Computed values

formula, case, functional, "Seebeck coefficient without doping at 300 K, with scattering in proportion to the density of states [μV/K]"
telluronevskite (Bi3TeSe2), temperature: 300, scattering in proportion to the density of states in r²SCAN with spin-orbit coupling, -47